First-principles data

orthorhombic Ni2La2Ca (Cmmm, #65), (100) surface, t_film = 4.1 Å by HISS -> vacuum work function 2.10 eV
rhombohedral Mn2S3 (manganese(III) sulfide) (R-3, #148), (10-11) surface, terminated by half a layer of S, with half a layer of Mn, half a layer of S and S beneath by r2SCAN -> vacuum work function 5.86 eV
monoclinic V5Ti (C2/m, #12), (31-1) surface by r2SCAN -> vacuum work function 3.67 eV
orthorhombic PtNp (Cmcm, #63), (110) surface, Pt-terminated, with Np beneath by r2SCAN -> vacuum work function 3.79 eV
hexagonal Bi5HfLa3 (P6_3/mcm, #193), (11-20) surface, La-terminated, with Bi, 2 La, 2 Bi and Hf2Bi4 beneath by r²SCAN+rVV10 -> vacuum work function 2.71 eV
ScRhAs (Pnma), (001) surface, 15.0 Å film by PBEsol -> vacuum work function 3.50 eV
hexagonal Al2AuPtTi2 (P-6m2, #187), (10-10) surface, terminated by half a layer of AuAl, with 2 Ti beneath by r2SCAN -> vacuum work function 4.62 eV
triclinic GaAg2PdF6 (P-1, #2), (110) surface, t_film = 12.9 Å by r²SCAN+SOC (remark: doubtful: the cells may differ in a second way, such as a distortion that only some of them made, so their differences needn't come from the stated change) -> vacuum work function 6.24 eV
tetragonal GaHg2Cu (I4/mcm, #140), (001) surface by r2SCAN -> vacuum work function 4.30 eV
monoclinic Pt3RhNb4 (C2/m, #12), (001) surface, Pt-terminated, with Nb, Pt, Nb and Rh beneath by r2SCAN -> vacuum work function 4.64 eV
rhombohedral Ir3RuY2 (R-3m, #166), (01-12) surface by r2SCAN -> vacuum work function 3.73 eV
orthorhombic Cu2GeTe3 (copper germanium telluride) (Imm2, #44), (100) surface by r²SCAN+rVV10 -> vacuum work function 5.01 eV